Calculated properties

Within rVV10, Ga4AlSb5 in No. 44 (remark: doubtful: the gap is so narrow that the bands may be crossed or inverted) is found to have a calculated band gap of 0.10 eV. In experiments on Al0.2Ga0.8Sb (alloy, F-43m), the band gap is 0.94 eV (300 K, cast ingot, p-type 8.6e17 to 2.8e18 cm-3, optical). Within DFT (LDA), Bi2Sb2STe5 in No. 10 ((001) in-plane biaxial strain of +1.5%) is found to have a calculated band gap of 0.00 eV. Within DFT-HSE06, Na2AgYF6 in P21/c is found to have a calculated band gap of 4.80 eV. ZnAlAsS in R3m (+1% biaxial strain in the (10-10) plane) was studied in DFT-PBEsol, where its calculated band gap equals 1.06 eV.